Simulation summary

With r²SCAN, we obtain for tungsten interstitial migration in gallium(III) nitride (q=+3, unpaired electrons: 1) a migration energy barrier Em parallel to the (0 0 1) plane of 1.35 eV and an activation barrier for 3D migration (upper bound) of 1.52 eV.

With HSE, we obtain for tetragonal BaLa₂Sc₂O₇ [No. 136] a computed band-gap energy of 5.3 eV.